HSEsol predicts that CrMgTeO6 in #149 (remark: another spin order may be lower) has a net magnetic moment per formula unit of 2.00 μB.

r2SCAN meta-GGA gives BePtMn in #63 a net magnetic moment per formula unit of 0.00 μB.

r2SCAN+U+rVV10 predicts that NbFeI6 in #5 (remark: the magnetic order is undecided) has a net magnetic moment per formula unit of 0.00 μB.

DFT (PBEsol) predicts that FeLiF4 in #65 (remark: not the ground state) has a net magnetic moment per formula unit of 5.00 μB.

DFT (PBE) predicts that MnCuSb in F-43m has a net magnetic moment per formula unit of 0.00 μB.

HSEsol gives Mg2TeSe in #160 a net magnetic moment per formula unit of 0.00 μB.

r2SCAN+rVV10 gives NbPb15Te24 in #1 a net magnetic moment per formula unit of 0.00 μB.

HSE06+D3 gives PbCsBr3 in #62 a net magnetic moment per formula unit of 0.00 μB.

DFT (PBE) predicts that trirutile Cr2TeO6 has a net magnetic moment per formula unit of 0.00 μB.

r2SCAN+rVV10 gives VSbO4 in #1 a net magnetic moment per formula unit of 0.00 μB.

r2SCAN+rVV10 gives PtI2 in #12 a net magnetic moment per formula unit of 0.00 μB.

r2SCAN meta-GGA predicts that Co3Ni3In2 in Fmmm (remark: another spin order may be lower) has a net magnetic moment per formula unit of 5.31 μB.